hexagonal Lu [P6_3/mmc] | GGA-PBE (remark: without LO-TO splitting) | ω_max(Γ) 121 cm⁻¹
tetragonal Gd2S3 [P-4m2] | GGA-PBE | magnetic moment 0.00 μ_B/atom